Calculated properties

At the r2SCAN+DMFT at 600 K with a fixed double counting level, CaFeH$_3$ (No. 221) (double counting: fixed, bands: r2scan, kelvin: 600, wavelength: 5000) shows an energy gap of the paramagnetic phase in the DMFT optical-response calculation of 0.0 eV, a reflectivity at 5000 nm (DMFT) of 81 %, an α$_{DMFT}$(λ = 5000 nm) of 21.6 per μm, a DMFT optical conductivity integrated up to 0.5 eV, normalized to the band-structure value of 49 %, an α$_{sol}$ (flat surface, DMFT) of 71 % and a daylight transmittance of a 10 nm film of the metal from dynamical mean-field theory of 82 %.